First-principles data

compound  space group  case  method  remark  surface energy [J/m2]  observed
Ti-Nb-Cu compound TiNb2Cu  #129  (110) surface  r2SCAN meta-GGA  -  2.05  -
FeCoB2  Pmc21  (102) surface  r2SCAN meta-GGA  -  2.20  -
Ti3NbN4  Pm-3m  (100) surface  r2SCAN meta-GGA  -  1.49  -
thorium copper arsenide (ThCuAs2)  #129  (103) surface  r2SCAN meta-GGA  perhaps lowered by a distortion  1.01  -
chromium molybdenum oxide (CrMoO4)  #65  (111) surface  r2SCAN meta-GGA  -  1.42  -
lithium silver gallium fluoride (LiAgGaF5)  #15  (110) surface  r2SCAN meta-GGA  -  0.36  -
yttrium iridium oxide (Y5Ir2O12)  #12  (11-1) surface  r2SCAN meta-GGA  -  1.29  -
TaBO4(101) surface  #141  -  r2SCAN meta-GGA  -  1.00  -
Tl  P63/mmc  (11-21) surface  r2SCAN+rVV10  -  0.55  Tl (phase not stated): mean surface energy = 0.562 J/m² (525 to 559 K)
Y-Pd compound Y3Pd2  #148  (0001) surface  DFT-LDA  -  1.20  -
HfNbCSn  P63mc  (10-10) surface, 8.4 Å film  MACE-MPA-0 (machine-learned potential)  -  2.10  -
BeNb2SiO8(310) surface  #119  -  r2SCAN meta-GGA  -  1.17  -